Simulation summary

Ni2VPO7 in Cm was studied in PBEsol, where its cell volume (Z = 2) equals 237.6 Å³ and its volume per atom equals 10.80 Å³. Within r²SCAN, Cs3La3S3Te2Se in Cm is found to have a cell volume (24 atoms) of 885.7 Å³. CuHS in P2₁3, #198 was studied in HSEsol, where its cell volume (Z = 4) equals 197.0 Å³. V₃Sb₂O₈ in P2₁/c, #14 was studied in PBE+U, where its cell volume (26 atoms) equals 400.9 Å³.